Q: What does r²SCAN+D3 give for RhTi₂H₂ [I4/mmm, #139]?
A: The energy of formation is -0.65 eV/atom.

Q: What does r²SCANh give for Ta₂HgBa₃O₉ [P3̄c1, #165]?
A: The energy of formation is -2.90 eV/atom.